First-principles data

Within r2SCAN meta-GGA, Mn3Pt12Ga (space group P4/mmm) is found to have a shear modulus of 85 GPa and a Young's modulus of 228 GPa. RbLiB2Br8 (space group R-3) was studied in r2SCAN+rVV10 shifted to the HSE06 gap, where its refractive index at long wavelengths equals 1.83, its electronic permittivity equals 3.35, its refractive index at 589 nm equals 1.86, its birefringence at long wavelengths equals 0.009, its birefringence at 589 nm equals 0.010 and its Abbe number equals 39. Within r2SCAN+rVV10, non-crystalline Zr₀.₉₂Hf₀.₀₈O₂ (remark: a learned potential made the glass) is found to have a density of 5.830 g/cm³, a Young's modulus of 147.420 GPa, a mean coordination of the cations of 6.550, a mean bond length of 2.135 Å and a formation energy of -3.664 eV/atom. Electron carriers in CuSiAsS (space group R3m, no. 160) was studied in HSE06 + SOC, where its highest power factor over relaxation time (300 K) equals 14 ×10¹⁰ W/(m K² s), its highest power factor over relaxation time (600 K) equals 53 ×10¹⁰ W/(m K² s) and its highest power factor over relaxation time (900 K) equals 110 ×10¹⁰ W/(m K² s).